{"formula": "Zr2N", "sg": "R-3m", "xc": "r²SCAN", "average Zr Bader charge [e]": 1.01, "average N Bader charge [e]": -2.02}
{"formula": "Al2InNi9", "sg": "P4/mmm", "xc": "r²SCAN", "average Ni Bader charge [e]": -0.51, "average In Bader charge [e]": 0.55, "average Al Bader charge [e]": 2.03}
{"formula": "SnAu2Mg8", "sg": "Cm", "xc": "r²SCAN", "average Mg Bader charge [e]": 1.42, "average Au Bader charge [e]": -4.09, "average Sn Bader charge [e]": -3.22}
{"formula": "Al7Ba2Si", "sg": "P-4m2", "xc": "r²SCAN", "average Ba Bader charge [e]": 1.17, "average Al Bader charge [e]": -0.12, "average Si Bader charge [e]": -1.53}
{"formula": "Bi2Y4PTe", "sg": "P2/m", "xc": "r2SCAN+rVV10", "average Y Bader charge [e]": 1.73, "average Bi Bader charge [e]": -1.70, "average P Bader charge [e]": -2.01, "average Te Bader charge [e]": -1.50}
{"formula": "Au2Ir2Mg7", "sg": "P-1", "xc": "r²SCAN", "average Mg Bader charge [e]": 1.54, "average Ir Bader charge [e]": -3.07, "average Au Bader charge [e]": -2.32}
{"formula": "Ir2RhCr", "sg": "Ama2", "xc": "r²SCAN", "average Cr Bader charge [e]": 1.09, "average Rh Bader charge [e]": -0.20, "average Ir Bader charge [e]": -0.45}
{"formula": "Na4Al3CrP8O28", "sg": "P1", "xc": "r2SCAN+U", "average Na Bader charge [e]": 0.91, "average Al Bader charge [e]": 2.63, "average Cr Bader charge [e]": 2.01, "average P Bader charge [e]": 3.90, "average O Bader charge [e]": -1.60}
{"formula": "Ca3InAl", "sg": "Cmcm", "xc": "r²SCAN", "average Ca Bader charge [e]": 1.22, "average In Bader charge [e]": -1.87, "average Al Bader charge [e]": -1.77}
{"formula": "ZnAu6Ti2", "sg": "C2/m", "xc": "r²SCAN", "average Ti Bader charge [e]": 1.60, "average Au Bader charge [e]": -0.64, "average Zn Bader charge [e]": 0.64}
{"formula": "(NH4)2Zn(H2P2O7)2·2H2O", "sg": "P-1", "xc": "r2SCAN+rVV10", "average N Bader charge [e]": -1.18, "average H Bader charge [e]": 0.58, "average Zn Bader charge [e]": 1.47, "average P Bader charge [e]": 3.87, "average O Bader charge [e]": -1.50}
{"formula": "Y3Pt2Sn4", "sg": "C2/m", "xc": "r²SCAN", "average Y Bader charge [e]": 1.73, "average Pt Bader charge [e]": -1.67, "average Sn Bader charge [e]": -0.46}
{"formula": "BiPCl", "sg": "C2/m", "xc": "r2SCAN+rVV10", "average Bi Bader charge [e]": 1.20, "average P Bader charge [e]": -0.51, "average Cl Bader charge [e]": -0.69}
{"formula": "Ta2PdSe4S2", "sg": "C2/m", "xc": "r2SCAN+rVV10", "average Pd Bader charge [e]": 0.13, "average Ta Bader charge [e]": 1.95, "average Se Bader charge [e]": -0.57, "average S Bader charge [e]": -0.88}
{"formula": "Cu2CaCs3F9", "sg": "C2", "xc": "r2SCAN+U", "average Cs Bader charge [e]": 0.91, "average Ca Bader charge [e]": 1.67, "average Cu Bader charge [e]": 1.42, "average F Bader charge [e]": -0.80}
{"formula": "Pt2BaSi2", "sg": "C2/c", "xc": "r²SCAN", "average Ba Bader charge [e]": 1.35, "average Pt Bader charge [e]": -1.75, "average Si Bader charge [e]": 1.07}